Calculations on YAu6In (C2/m) with r²SCAN yield a reflectivity for light of wavelength 450 nm of 60 %, a reflectivity for light of wavelength 550 nm of 68 %, a reflectivity for light of wavelength 633 nm of 72 % and a reflectivity for light of wavelength 650 nm of 73 %.
With r²SCAN, we obtain for Hf2Ir4ScZn (#166) a reflectivity for light of wavelength 450 nm of 40 %, a reflectivity for light of wavelength 550 nm of 40 %, a reflectivity for light of wavelength 633 nm of 46 % and a reflectivity for light of wavelength 650 nm of 47 %.
With r²SCAN, we obtain for Ca5ZnGa4 (P4/mmm) a reflectivity for light of wavelength 450 nm of 54 %, a reflectivity for light of wavelength 550 nm of 58 %, a reflectivity for light of wavelength 633 nm of 69 % and a reflectivity for light of wavelength 650 nm of 70 %.
With r²SCAN, we obtain for Au2CuMn (#225) a reflectivity for light of wavelength 450 nm of 57 %, a reflectivity for light of wavelength 550 nm of 59 %, a reflectivity for light of wavelength 633 nm of 65 % and a reflectivity for light of wavelength 650 nm of 67 %.
Calculations on FeGeTi (#139) with r²SCAN yield a reflectivity for light of wavelength 450 nm of 48 %, a reflectivity for light of wavelength 550 nm of 52 %, a reflectivity for light of wavelength 633 nm of 52 % and a reflectivity for light of wavelength 650 nm of 52 %.
With r²SCAN, we obtain for C3Nb2Sc2 (#12) a reflectivity for light of wavelength 450 nm of 39 %, a reflectivity for light of wavelength 550 nm of 39 %, a reflectivity for light of wavelength 633 nm of 43 % and a reflectivity for light of wavelength 650 nm of 44 %.
Calculations on Ag2GaMg2 (#12) with r²SCAN yield a reflectivity for light of wavelength 450 nm of 73 %, a reflectivity for light of wavelength 550 nm of 73 %, a reflectivity for light of wavelength 633 nm of 72 % and a reflectivity for light of wavelength 650 nm of 71 %.
Calculations on Mg2Sn2Zn (#72) with r²SCAN yield a reflectivity for light of wavelength 450 nm of 72 %, a reflectivity for light of wavelength 550 nm of 66 %, a reflectivity for light of wavelength 633 nm of 56 % and a reflectivity for light of wavelength 650 nm of 55 %.
With r²SCAN, we obtain for Mo2C (R-3m) a reflectivity for light of wavelength 450 nm of 50 %, a reflectivity for light of wavelength 550 nm of 45 %, a reflectivity for light of wavelength 633 nm of 52 % and a reflectivity for light of wavelength 650 nm of 55 %.
Calculations on La2NiAl10 (I4/mmm) with r²SCAN yield a reflectivity for light of wavelength 450 nm of 57 %, a reflectivity for light of wavelength 550 nm of 60 %, a reflectivity for light of wavelength 633 nm of 62 % and a reflectivity for light of wavelength 650 nm of 62 %.
With r²SCAN, we obtain for AsIrSn (#14) a reflectivity for light of wavelength 450 nm of 45 %, a reflectivity for light of wavelength 550 nm of 37 %, a reflectivity for light of wavelength 633 nm of 37 % and a reflectivity for light of wavelength 650 nm of 38 %.
With r2SCAN+rVV10, we obtain for As4CaLa2Y (#10) a reflectivity for light of wavelength 450 nm of 26 %, a reflectivity for light of wavelength 550 nm of 26 %, a reflectivity for light of wavelength 633 nm of 27 % and a reflectivity for light of wavelength 650 nm of 28 %.
Calculations on ZrAu6Al (C2/m) with r²SCAN yield a reflectivity for light of wavelength 450 nm of 56 %, a reflectivity for light of wavelength 550 nm of 57 %, a reflectivity for light of wavelength 633 nm of 62 % and a reflectivity for light of wavelength 650 nm of 63 %.
Calculations on Ca2GaOY (#123) with r²SCAN yield a reflectivity for light of wavelength 450 nm of 49 %, a reflectivity for light of wavelength 550 nm of 46 %, a reflectivity for light of wavelength 633 nm of 46 % and a reflectivity for light of wavelength 650 nm of 46 %.
Calculations on IrRhZn6 (#25) with r²SCAN yield a reflectivity for light of wavelength 450 nm of 52 %, a reflectivity for light of wavelength 550 nm of 56 %, a reflectivity for light of wavelength 633 nm of 58 % and a reflectivity for light of wavelength 650 nm of 58 %.
Calculations on B2RuTm (#62) with r²SCAN yield a reflectivity for light of wavelength 450 nm of 41 %, a reflectivity for light of wavelength 550 nm of 53 %, a reflectivity for light of wavelength 633 nm of 51 % and a reflectivity for light of wavelength 650 nm of 50 %.